DFT results

r²SCAN gives NaAgGaBO4 in I-4 a volume of the unit cell of 175.0 Å³, a number of atoms in the cell of 16 and a volume per atom of 10.94 Å³.